First-principles data

crystal  space group  system  functional  remark  result
BiTi₂TaO₈  C2/m  -  r2SCAN meta-GGA  -  bismuth 6s occupation number per atom 1.8; centroid of the occupied Bi 6s PDOS (E_VBM = 0) -8.05 eV; bismuth 6p occupation number per atom 1.1; centroid of the occupied Bi 6p PDOS (E_VBM = 0) -4.64 eV; titanium 3d occupation number per atom 2.0; centroid of the occupied Ti 3d PDOS (E_VBM = 0) -3.74 eV
cuprous dichromate (Cu₂Cr₂O₇)  C2/c  -  r2SCAN+U  -  calculated band gap Eg of the nonmetallic spin channel 1.86 eV
Rb₁₇Sc₃In₁₆Hf₂O₄₀  Pm  -  r2SCAN meta-GGA  -  crystallographic density Dx 5.96 g/cc; energy above the convex hull of competing phases 37 meV/atom; E_coh per atom 4.48 eV/atom
In4N2PAs  Amm2  -  DFT-LDA  -  calculated energy gap 0.00 eV
ordered Mg₀.₂Hg₀.₈Te  I4̄m2  holes in the valence band  r2SCAN with spin–orbit coupling  The undoped crystal's own electrons and holes change the coefficient by 10 μV/K or more up to 10¹⁹ per cm³ at 300 K, up to 10¹⁹ at 600 K and up to 10²⁰ at 900 K, and the second set's often at heavier doping and lower temperature too. Those values, of which some even have their sign reversed, hang on the gap, and on giving electrons and holes the same relaxation time. r2SCAN can close a real gap. HSE06 gives these bands a gap of 0.22 eV  300 K Seebeck coefficient when doped to 1e+18 carriers per cubic centimeter -29 uV/K; 300 K Seebeck coefficient when doped to 1e+19 carriers per cubic centimeter 188 uV/K; 300 K Seebeck coefficient when doped to 1e+20 carriers per cubic centimeter 93 uV/K; 300 K Seebeck coefficient when doped to 1e+21 carriers per cubic centimeter 29 uV/K
AgHg₂GaTe₄  I4̄2m  Cu substituting for Hg (Cu_Hg), on 1 of 8 sublattice sites  r2SCAN meta-GGA  -  a 6.384 Å; unit cell dimension c 12.65 Å; average distance from the dopant site to its 4 nearest neighbors 2.582 Å; volume change per atom -2.461 %
ZrVNi₂Si₄  P4mm  -  BLYP  -  magnetic moment per atom 0.08 μB/atom
ScZrTi₂P₂  I4mm  -  r2SCAN meta-GGA  -  Sc 3d contribution to N(EF) in states per eV per Sc atom 0.44; Zr 4d contribution to N(EF) in states per eV per Zr atom 0.70; Ti 3d contribution to N(EF) in states per eV per Ti atom 0.96; P 3p contribution to N(EF) in states per eV per P atom 0.055
molybdenum mononitride/6H-SiC(0001) interface  -  -  r2SCAN with HSE06 band edges  this method failed its lab check  barrier height ΦBn 1.26 eV; barrier height ΦBp 1.65 eV
Mg3ZrCu4  R-3m  -  r2SCAN meta-GGA  -  DOS at the Fermi level 0.40 per eV per atom
CsCaSbI₆  P312  -  r2SCAN+rVV10  -  ΔE_hull 63 meV/atom; E_coh per atom 2.76 eV/atom; crystallographic density Dx 3.95 g/cc; SOC-corrected formation energy -1.128 eV/atom
(100) Ru₄NiSi₅ surface  C2/m  5.9 Å thick film  DFT-LDA  -  density of electronic states g(E) within roughly 0.2 eV on either side of the Fermi level 0.655 states/eV per atom
dilithium peroxide (Li₂O₂)  Immm  conduction electrons  HSE06 with spin–orbit coupling  -  300 K Seebeck coefficient when doped to 1e+18 carriers per cubic centimeter -583 uV/K; 300 K Seebeck coefficient when doped to 1e+19 carriers per cubic centimeter -386 uV/K; 300 K Seebeck coefficient when doped to 1e+20 carriers per cubic centimeter -200 uV/K; 300 K Seebeck coefficient when doped to 1e+21 carriers per cubic centimeter -72 uV/K
titanium tritelluride (TiTe₃)  P2₁/m  -  HSE06+D3(BJ)  -  wavenumber of the lowest-lying optical phonon at the Brillouin zone centre (negative if imaginary) 39.08 cm⁻¹
Mg₂SnSiP₄  I4̄  -  r2SCAN with spin–orbit coupling  -  ΔSO 0.069 eV; spin-orbit-induced spin splitting in the valence band 0.00 meV; conduction-electron spin splitting 0.00 meV
SnTiGe₂Te₂  P4mm  +1.2% [001] uniaxial strain  PBEsol+DMFT  -  maximum dynamically screened moment of a d shell in the paramagnetic state 0.115 Bohr magnetons; largest unscreened (instantaneous) d-shell local moment 1.627 Bohr magnetons; quasiparticle mass enhancement 1.071
NbGa₃B₂  P2/c  -  r2SCAN meta-GGA  -  magnetic moment per atom 0.00 μB/atom
BaAu2Sb2  P4/nmm  -  r2SCAN+rVV10  -  barium electric field gradient (Vzz) 0.82 ×10²¹ V/m²; quadrupole asymmetry parameter for barium 0.00; Ba quadrupolar coupling magnitude 4.67 MHz; highest pure quadrupole resonance frequency of barium 2.33 MHz
AcScPd₂Ga₂  P3̄m1  -  r2SCAN meta-GGA  -  DOS at the Fermi level (SOC included) 0.65 per eV per atom
Ti₃IrSe₈  R3̄m  -  r2SCAN+rVV10  -  λ at the reflectance dip 480 nm; reflectivity at the bottom of the spectral dip 29 %
mercury thiochromite (HgCr₂S₄)  Fd3̄m  -  r2SCAN meta-GGA  -  bandgap pressure coefficient αP -21.4 meV/GPa; calculated band gap volume deformation potential 1.90 eV; calculated direct band gap deformation potential ∂Eg,dir/∂ln V 2.13 eV; fractional change in magnetic moment per fractional change in volume 0.39; bulk modulus −V(∂P/∂V) 88.7 GPa
Y₂Ni₃ZnGa₄  P4̄m2  -  HSE06 hybrid DFT  -  density of electronic states g(E) within roughly 0.4 eV on either side of the Fermi level 0.473 states/eV per atom
B₃O₃N  P6₃/m  -  r2SCAN meta-GGA  -  ΔHf -2.00 eV/atom
La2GaAl7  P-4m2  -  r2SCAN meta-GGA  -  λ at the reflectance dip 520 nm; reflectivity at the bottom of the spectral dip 58 %
Sc₃B₄  Immm  -  r2SCAN+rVV10  -  specific surface energy of the easiest face in its most favourable termination 1.12 J m⁻²; Φ (lowest-energy face, lowest-energy termination) 2.87 eV
Ca₂Cu  Pnma  -  r2SCAN+rVV10  -  volume per atom 30.1 Å^3/atom
Ni₄AmO₈  C2/m  -  r2SCAN+U  -  effective mass of holes at 3° to the a-axis 1.7 m_0; b-axis hole mass mh,b 2.7 m_0; hole effective mass mh* at 3° from the (001) normal 4.8 m_0
Ag2SnGeS4  Pmn21  In on Sn's site, in the growth that favours it most  r2SCAN with HSE06 band edges  -  E_form (EF at midgap) 0.91 eV
NaPbBrF₂  P4mm  -  r2SCAN shifted to the HSE06 gap with spin–orbit coupling  -  zero-frequency electronic refractive index 1.81; clamped-ion dielectric permittivity ε(∞) 3.29; index of refraction n for 589 nm light 1.87; long-wavelength refractive-index anisotropy 0.116; Δn(589 nm) 0.139; Abbe coefficient 20
Nb3B2As  P63/mmc  -  r2SCAN meta-GGA  -  Nb 4d contribution to N(EF) in states per eV per Nb atom 0.30; B 2p contribution to N(EF) in states per eV per B atom 0.11; As 4s contribution to N(EF) in states per eV per As atom 0.013; As 4p contribution to N(EF) in states per eV per As atom 0.16
hafnium(IV) selenide (HfSe₂)  R3̄m  evaluated at temperature T = 300 K  r2SCAN+rVV10  -  cutoff frequency for 50% of the phonon heat transport 35 cm⁻¹; cutoff frequency for 90% of the phonon heat transport 93 cm⁻¹
KSnSbTe₃  P2₁/m  -  r2SCAN+rVV10  -  potassium electric field gradient (Vzz) -0.82 ×10²¹ V/m²; quadrupole asymmetry parameter for potassium 0.15; K quadrupolar coupling magnitude 1.20 MHz; highest pure quadrupole resonance frequency of potassium 0.600 MHz; tin electric field gradient (Vzz) -9.53 ×10²¹ V/m²; quadrupole asymmetry parameter for tin 0.01